Cs$_{3}$Ca$_{2}$I$_{7}$ (I4/mmm) by r²SCAN+rVV10 => hole mass (in the ab plane) 2.9 m_e, hole mass (along c) 5.5 m_e